[r²SCAN] niobium diphosphide (NbP2) (space group No. 12): unit-cell volume = 192.6 Å³, number of formula units Z = 4
[r2SCAN+U] W3SbO12(NO2) (space group No. 166): unit-cell volume (hexagonal axes) = 816.8 Å³, number of atoms in the cell = 57, volume per atom = 14.33 Å³
[GGA-PBEsol] ScSe (space group P-6m2): unit-cell volume (Z = 1) = 39.75 Å³, volume per atom = 19.88 Å³
[PBEsol+D3(BJ)] elpasolite Cs2NaBiF6 (space group No. 225): unit-cell volume (Z = 4) = 736.0 Å³
[r²SCAN] MgMo2Si2 (space group No. 127): unit-cell volume (10 atoms) = 145.0 Å³
[r2SCAN+D4] SbAsF8 (space group P1): unit-cell volume = 146.1 Å³, number of atoms in the cell = 10
[PBE+D3] cubic europium titanate: unit-cell volume (5 atoms) = 59.25 Å³
[GGA-PBEsol] Ta2Nb5 (space group No. 139): unit-cell volume = 245.6 Å³, number of formula units Z = 2
[r2SCAN+rVV10] La3As4 (space group No. 11): unit-cell volume = 388.6 Å³, number of formula units Z = 2
[PET-MAD-S 1.6 (machine-learned potential)] Al2PSb (space group No. 156): unit-cell volume = 99.31 Å³, number of atoms in the cell = 4
[r²SCAN] CsKPdGe2 (space group P-6m2): unit-cell volume (5 atoms) = 212.4 Å³, volume per atom = 42.48 Å³
[r²SCAN] CuGaGe2P4 (space group No. 82): unit-cell volume (Z = 2) = 309.6 Å³
[GGA-PBEsol] marcasite-type ruthenium diantimonide (space group No. 58): unit-cell volume = 126.1 Å³, number of formula units Z = 2
[GGA-PBEsol] SiWO4 (space group No. 65): unit-cell volume (12 atoms) = 112.6 Å³
[r²SCAN] La3Ru2N6 (space group I4/mmm): unit-cell volume = 305.6 Å³, number of atoms in the cell = 22
[MACE-MPA-0 (machine-learned potential)] Mg3Y2As4 (space group No. 215): unit-cell volume = 265.4 Å³, number of atoms in the cell = 9
[r²SCAN] Lu3ZnN (space group No. 123): unit-cell volume = 95.49 Å³, number of atoms in the cell = 5
[GGA-PBEsol] Ca2ZnO2Br2 (space group No. 12): unit-cell volume = 265.5 Å³, number of atoms in the cell = 14
[GGA-PBEsol] Zn2CdHg3Te6 (space group Cm): unit-cell volume = 768.0 Å³, number of formula units Z = 2
[PET-OMat-S (machine-learned potential)] FeCo3 (space group No. 221): unit-cell volume = 44.25 Å³, number of formula units Z = 1
[r2SCAN+rVV10] CdZn3Se4 (space group P-4m2): unit-cell volume = 190.5 Å³, number of formula units Z = 1
[optPBE-vdW] YSeH (space group P63/mmc): unit-cell volume = 102.0 Å³, number of formula units Z = 2
[LDA] Lu2PtAl3 (space group No. 166): unit-cell volume (hexagonal axes, 18 atoms) = 316.1 Å³, volume per atom = 17.56 Å³
[GGA-PBEsol] BaYB2O6 (space group R-3): unit-cell volume (hexagonal axes, 30 atoms) = 423.2 Å³, volume per atom = 14.11 Å³
[SevenNet-l3i5 (machine-learned potential)] PuAl2 (space group No. 191) (remark: not the ground state): unit-cell volume = 62.47 Å³, number of atoms in the cell = 3, volume per atom = 20.82 Å³
[r²SCAN] hafnium silicate (HfSiO4) (space group No. 63): unit-cell volume = 292.3 Å³, number of atoms in the cell = 24
[r²SCAN] potassium metaantimonate (KSbO3) (space group No. 201): unit-cell volume = 889.8 Å³, number of formula units Z = 12
[r2SCAN+rVV10] zirconium disulfide (ZrS2) (space group No. 166): unit-cell volume (hexagonal axes) = 415.7 Å³, number of atoms in the cell = 18
[r2SCAN+rVV10] Ca4AsSe2Cl (space group No. 139): unit-cell volume (16 atoms) = 410.6 Å³
[SevenNet-l3i5 (machine-learned potential)] KNb4O5F (space group P4/mmm): unit-cell volume (11 atoms) = 150.9 Å³
[r2SCAN+rVV10] Li3LuBr6 (space group No. 5): unit-cell volume = 501.4 Å³, number of atoms in the cell = 20
[PET-OMat-S+D3(BJ) (machine-learned potential)] In4GaP4As (space group No. 8): unit-cell volume = 498.5 Å³, number of atoms in the cell = 20